| formula | symmetry | method | remark | result |
|---|---|---|---|---|
| Rh2O3(II)-type In2O3 | - | PBE | - | volume of the conventional unit cell 256.6 Å³; number of formula units Z 4 |
| Al4InGa3N8 | P-4 | MACE-MPA-0 (machine-learned potential) | - | volume of the conventional unit cell 185.6 Å³; number of formula units Z 1 |
| Os3CoAs8 | #10 | r2SCAN | - | volume of the conventional unit cell 199.9 Å³; number of atoms in the cell 12; volume per atom 16.66 Å³ |
| ferroelectric TaLiO3 | #161 | PBEsol | - | volume of the conventional unit cell (hexagonal axes) 315.1 Å³; number of formula units Z 6 |
| Sr2Ge | #62 | CHGNet 0.3.0 (machine-learned potential) | doubtful: it relaxed to a cell whose proportions differ from the given one's by over 8% | volume of the conventional unit cell 417.6 Å³; number of formula units Z 4 |
| RhCo | R-3m | LDA | doubtful | volume of the conventional unit cell (hexagonal axes, 6 atoms) 70.90 Å³ |
| CsMgH3 | R-3m | r2SCAN | - | volume of the conventional unit cell (hexagonal axes) 746.5 Å³; number of atoms in the cell 45 |
| SnNb2C | #166 | r2SCAN | - | volume of the conventional unit cell (hexagonal axes) 395.0 Å³; number of formula units Z 6; volume per atom 16.46 Å³ |
| Mn3NiN | Pm-3m | SevenNet-l3i5 (machine-learned potential) | - | volume of the conventional unit cell (5 atoms) 56.48 Å³; volume per atom 11.30 Å³ |
| V6IrAs | Pm-3 | r2SCAN | - | volume of the conventional unit cell (8 atoms) 106.7 Å³ |
| Y2AgAsTe2 | #119 | r2SCAN | - | volume of the conventional unit cell (Z = 2) 430.0 Å³ |
| Ni2Hf2Sc | #127 | r2SCAN | - | volume of the conventional unit cell (10 atoms) 172.4 Å³ |
| HfTi3O8 | C222 | PBE | - | volume of the conventional unit cell 295.7 Å³; number of formula units Z 2 |
| Ti2Te3Se3 | Pm | rev-vdW-DF2 | - | volume of the conventional unit cell (8 atoms) 193.1 Å³ |
| ThAu2Ga2 | I4/mmm | PBE | - | volume of the conventional unit cell (10 atoms) 209.3 Å³; volume per atom 20.93 Å³ |
| RhAlBeO4 | #62 | HSE06 | - | volume of the conventional unit cell 247.5 Å³; number of atoms in the cell 28 |
| beta-TiLi2O3 | #15 | r2SCAN+U | - | volume of the conventional unit cell 423.8 Å³; number of formula units Z 8; volume per atom 8.830 Å³ |
| NaRbS3 | #36 | optB88-vdW | - | volume of the conventional unit cell 548.8 Å³; number of formula units Z 4; volume per atom 27.44 Å³ |
| SnHgRb2Te4 | #121 | r2SCAN+rVV10 | - | volume of the conventional unit cell 573.1 Å³; number of formula units Z 2 |
| O2Mn2F9 | #15 | r2SCAN+U+rVV10 | - | volume of the conventional unit cell (104 atoms) 1256 Å³ |
| Pt3Ta5 | #65 | r2SCAN | - | volume of the conventional unit cell (16 atoms) 268.7 Å³ |
| TaVC2 | P4/mmm | PBEsol | - | volume of the conventional unit cell (4 atoms) 40.09 Å³; volume per atom 10.02 Å³ |
| C15 Zn2Mg | - | PBE | - | volume of the conventional unit cell (24 atoms) 389.2 Å³ |
| ReSeTe | #6 | r2SCAN+D3(BJ) | - | volume of the conventional unit cell (Z = 2) 138.8 Å³ |
| Cu5In3O4 | #5 | PBEsol | - | volume of the conventional unit cell (24 atoms) 387.5 Å³ |
| NiTaGe | #62 | LDA | - | volume of the conventional unit cell 161.7 Å³; number of atoms in the cell 12 |
| MoTiSiGe | #25 | PBEsol | - | volume of the conventional unit cell 120.4 Å³; number of formula units Z 2 |
| Co2TiZrAs2 | #115 | PET-OMat-S+D3(BJ) (machine-learned potential) | - | volume of the conventional unit cell 90.66 Å³; number of formula units Z 1 |
| NbCrPbCaO6 | #216 | PET-OMat-S (machine-learned potential) | - | volume of the conventional unit cell (40 atoms) 508.0 Å³ |
| zinc-blende Si0.5Ge0.5 | #216 | rev-vdW-DF2 | - | volume of the conventional unit cell 175.6 Å³; number of atoms in the cell 8 |
| ZnCo2V2 | #127 | r2SCAN | - | volume of the conventional unit cell 121.2 Å³; number of atoms in the cell 10 |
| GaCu2BS4 | #82 | PBEsol | - | volume of the conventional unit cell (16 atoms) 255.2 Å³ |